DFT results

r2SCAN with HSE06's shift run on amorphous Ti43Te57 oxide (remark: a learned potential made the glass) finished: theoretical Tauc gap = 3.486 eV, refractive index at 633 nm = 2.273
r2SCAN with HSE06's shift run on amorphous Ti0.61Hf0.32Al0.07O1.965 (remark: a learned potential made the glass) finished: theoretical Tauc gap = 4.135 eV, refractive index at 633 nm = 2.270
r2SCAN with HSE06's shift run on amorphous Zr56La34Y10 oxide (remark: a learned potential made the glass) finished: theoretical Tauc gap = 5.311 eV, refractive index at 633 nm = 2.103
r2SCAN with HSE06's shift run on amorphous Si0.54Ca0.2Al0.16B0.1OxNy (N/(N+O) = 0.28) (remark: a learned potential made the glass) finished: theoretical Tauc gap = 5.53 eV, refractive index at 633 nm = 1.692